DFT results

When CuAl$_2$(P$_2$O$_7$)$_2$ (space group P2$_1$/c) is calculated with DFT (r2SCAN), the separation of the two highest valence bands in the VBM spin channel is 0.16 eV.
We ran r2SCAN+rVV10 on Na$_2$AgPbCl$_8$ (space group P$\bar{1}$) and found that its separation of the two highest valence bands in the VBM spin channel is 0.45 eV.
We ran r2SCAN+U+rVV10 on CsCuMnBr$_6$ (space group P1) and found that its separation of the two highest valence bands in the VBM spin channel is 0.01 eV.
We ran DFT (r2SCAN) on LiO3 (space group Imm2) and found that its separation of the two highest valence bands in the VBM spin channel is 0.64 eV.
When Na3La2CeS6 (space group C2/m) is calculated with r2SCAN+rVV10, the separation of the two highest valence bands in the VBM spin channel is 2.02 eV and the magnitude of the VBM offset between spin channels is 2.01 eV.
We ran DFT (r2SCAN) on Gd3NbO7 (space group Cmcm) and found that its separation of the two highest valence bands in the VBM spin channel is 0.05 eV.
We ran r2SCAN+rVV10 on AgBrF$_5$ (space group P$\bar{1}$) and found that its separation of the two highest valence bands in the VBM spin channel is 0.07 eV.
We ran DFT (r2SCAN) on BaCu$_2$CrS$_4$ (space group I222) and found that its separation of the two highest valence bands in the VBM spin channel is 0.43 eV.